When alpha-ZrCr2 is calculated with r²SCAN+rVV10, the spin moment of Cr is 2.40 μB.